{"formula": "CrVO4-type PVO4", "sg": "Cmcm", "xc": "revTPSS", "remark": "not the ground state", "net magnetic moment [μB per formula unit]": 2.00}
{"formula": "V2CaO5", "sg": "Pmmn, #59", "xc": "r²SCAN", "net magnetic moment [μB per formula unit]": 0.00}